Simulation summary

- Ba2LaMg [P4mm]: r²SCAN magnetic moment 0.18 μB per atom
- SrMg2Ag2 [No. 139]: r²SCAN permittivity at 633 nm (ε1) -16, permittivity at 633 nm (ε2) 5.2
- Ba4Ta2O9 [P63/m], at 8 GPa: LDA hole mass (harmonic mean over directions) 2.259 m_e
- α-stannous sulfide [No. 62], ε_biax = +1.5% in the (001) plane: HISS lowest optical phonon at the zone centre (negative if imaginary) 38.34 cm⁻¹
- Y3MgPd2 [No. 123]: r²SCAN unscreened plasma energy of free electrons 4.45 eV, least unscreened plasma energy over polarisations 3.63 eV, lowest plasmon 11.23 eV, plasmonic quality −ε1/ε2 at 633 nm 0.52, sunlight absorbed by an opaque piece 40 %, daylight through a 10 nm film 42 %
- NbW3S7Se [No. 156], 4 GPa: rev-vdW-DF2 volume 17.4 Å³ per atom
- CuHg2GaS4 [No. 82]: r2SCAN + spin-orbit coupling (remark: The undoped crystal's own electrons and holes change the coefficient by 10 μV/K or more up to 10¹⁸ per cm³ at 300 K, up to 10²⁰ at 600 K and up to 10²⁰ at 900 K, and the second set's often at heavier doping and lower temperature too. Those values, of which some even have their sign reversed, hang on the gap, and on giving electrons and holes the same relaxation time. r2SCAN usually makes a gap too narrow. HSE06 gives these bands a gap of 0.97 eV) undoped Seebeck coefficient with scattering by density of states (300 K) -193 μV/K, undoped Seebeck coefficient with scattering by density of states (600 K) -88 μV/K, undoped Seebeck coefficient with scattering by density of states (900 K) -61 μV/K
- HfTi3Ru2 [No. 123]: r²SCAN interband ε2 (0.5 eV) 61, interband ε2 (0.75 eV) 40, interband ε2 (1 eV) 32, interband ε2 (1.25 eV) 34, interband ε2 (1.5 eV) 33, interband ε2 (2 eV) 28
- lithium indium double molybdate (LiInMo2O8) [No. 15]: r²SCAN hole Frohlich coupling 3.95, hole polaron binding 273 meV, mean longitudinal polar phonon 66 meV
- BaAu2SiS4 [I222]: HSE computed band gap 1.68 eV
- Ra2Cu2AmNbO8 [No. 123]: r2SCAN+U electrons per atom (filled shells, Cu 3d) 9.3, band centre from the Fermi level (filled shells, Cu 3d) -4.52 eV, electrons per atom (filled shells, Am 6d) 1.3, band centre from the Fermi level (filled shells, Am 6d) -4.46 eV, electrons per atom (filled shells, Am 5f) 6.2, band centre from the Fermi level (filled shells, Am 5f) -0.80 eV
- Hg3SnTe2F6 [P-3m1]: HSE06+D3 magnetic moment 0.00 μB per atom
- Sc2WRh9 [No. 123]: r²SCAN unscreened plasma energy of free electrons 4.88 eV, least unscreened plasma energy over polarisations 4.53 eV, lowest plasmon 9.75 eV, plasmonic quality −ε1/ε2 at 633 nm 0.24, sunlight absorbed by an opaque piece 33 %, daylight through a 10 nm film 14 %
- Bi3SnO7 [No. 20]: r²SCAN hole mass (along a) 2.4 m_e, hole mass (along c) 8.7 m_e, hole mass (along b) 12 m_e
- LiB13C2 [No. 74]: r2SCAN shifted to the HSE06 gap refractive index at 589 nm (along a) 2.61, refractive index at 589 nm (along b) 2.79, refractive index at 589 nm (along c) 2.65
- Na3UGe2Te6 [No. 12]: r2SCAN+rVV10 shifted to the HSE06 gap computed onset above band gap 0.13 eV, onset of direct absorption at 10 per μm 1.58 eV, direct absorption at 589 nm 19 per μm, efficiency of an ideal solar cell 0.5 μm thick by direct absorption 26.3 %